DFT results

TaIr<sub>2</sub>Zn (space group Pmmm)
functional: r2SCAN
DOS at the Fermi level: 0.41 per eV per atom

UCo<sub>4</sub>B (space group P6/mmm)
functional: r2SCAN
magnetic moment on the boron atom: -0.05 Bohr magnetons

Ba<sub>4</sub>Zr<sub>3</sub>O<sub>10</sub> (space group I4/mmm), Zr-on-Ba antisite (Zr<sub>Ba</sub>), 4e site (0, 0, 0.3)
functional: r2SCAN with HSE06 band edges
remark: further charges may be stable
trap level E<sub>t</sub> − E<sub>v</sub> (0/2+): 4.56 eV

Nb(110)/tugarinovite-structured MoO<sub>2</sub>(010) interface
functional: r2SCAN+rVV10
separation between the metal and substrate slabs: 1.04 Å